Q: What does GGA-PBEsol give for FePtNi2 [R-3m] (remark: another spin order may be lower)?
A: The total magnetic moment per formula unit is 4.22 μB.

Task: estimate the r2SCAN+rVV10 result for Ni2MnI2 [P-3m1].
Answer: total magnetic moment per formula unit 0.00 μB

Task: estimate the r2SCAN+rVV10 result for CsInB2N2 [R-3m].
Answer: total magnetic moment per formula unit 0.07 μB

Q: What does r²SCAN give for AuPb2 [Fm-3m]?
A: The total magnetic moment per formula unit is 0.00 μB.

Task: estimate the r2SCAN+rVV10 result for HgZn3 [R-3m].
Answer: total magnetic moment per formula unit 0.00 μB

Q: What does HSE give for AuO(OH) [Pmn21]?
A: The total magnetic moment per formula unit is 0.00 μB.

Task: estimate the r2SCAN+rVV10 result for SrCaSb [P4/nmm] (remark: the magnetic order is undecided).
Answer: total magnetic moment per formula unit 1.00 μB

Q: What does r²SCAN give for Sr2LaAlO5 [Pna21]?
A: The total magnetic moment per formula unit is 0.00 μB.

Q: What does r²SCAN give for Ti19S20 [Cm] (remark: the magnetic order is undecided)?
A: The total magnetic moment per formula unit is 0.00 μB.

Q: What does r²SCAN give for LaIrGe3 [I4mm]?
A: The total magnetic moment per formula unit is 0.00 μB.

Task: estimate the r²SCAN result for GaOF [P41212].
Answer: total magnetic moment per formula unit 0.00 μB

Q: What does r²SCAN give for Cu2Sc3AlO8 [R-3m] (remark: another spin order may be lower)?
A: The total magnetic moment per formula unit is 2.00 μB.

Task: estimate the r²SCAN result for ZnAl3ZrN5 [P21].
Answer: total magnetic moment per formula unit 0.00 μB

Task: estimate the r2SCAN+U result for LiTlNpBr5 [C2/c].
Answer: total magnetic moment per formula unit 4.0 μB

Task: estimate the LDA result for NiFe [C2/m].
Answer: total magnetic moment per formula unit 3.26 μB

Q: What does r²SCAN give for Mg2NiMn3O8 [C2/m]?
A: The total magnetic moment per formula unit is 3.00 μB.

Q: What does r²SCAN give for Er3Au [P42/n] (remark: 4f moments left out; the magnetic order is undecided)?
A: The total magnetic moment per formula unit is 0.34 μB.

Q: What does r2SCAN+rVV10 give for CoMnSe3 [Pmn21]?
A: The total magnetic moment per formula unit is 2.2 μB.

Q: What does r²SCAN give for BaMg3Zn2 [P6/mmm]?
A: The total magnetic moment per formula unit is 0.00 μB.

Q: What does r2SCAN+rVV10 give for HfRu2Ir2Ga2Al [R3m]?
A: The total magnetic moment per formula unit is 0.00 μB.

Q: What does HSE give for Co2FeAl [Fm-3m]?
A: The total magnetic moment per formula unit is 5.08 μB.

Q: What does r²SCAN give for CrNb14N15 [P-62m]?
A: The total magnetic moment per formula unit is 0.00 μB.

Task: estimate the r²SCAN result for NaCaCu2O4 [I4/mmm].
Answer: total magnetic moment per formula unit 0.00 μB

Q: What does r²SCAN give for La2BiO2 [I4/mmm]?
A: The total magnetic moment per formula unit is 0.00 μB.

Task: estimate the GGA-PBE result for Cr2AgTe4 [Fd-3m].
Answer: total magnetic moment per formula unit 5.46 μB

Q: What does GGA-PBE give for CoZnTe2 [P3m1] (remark: another spin order may be lower)?
A: The total magnetic moment per formula unit is 2.04 μB.

Task: estimate the r²SCAN result for anti-rutile dititanium nitride.
Answer: total magnetic moment per formula unit 0.00 μB

Q: What does B3LYP give for CaCu7P8N16 [I-4]?
A: The total magnetic moment per formula unit is 0.00 μB.

Task: estimate the r²SCAN result for Lu2ReIr3 [P63/mmc].
Answer: total magnetic moment per formula unit 0.00 μB

Q: What does r²SCAN give for Cs2Hf6O13 [C2/m]?
A: The total magnetic moment per formula unit is 0.00 μB.

Q: What does r²SCAN give for Cs2CrF4 [I4/mmm] (remark: not the ground state)?
A: The total magnetic moment per formula unit is 0.00 μB.

Task: estimate the HSE result for Tl2PbO4 [Pnma].
Answer: total magnetic moment per formula unit 0.00 μB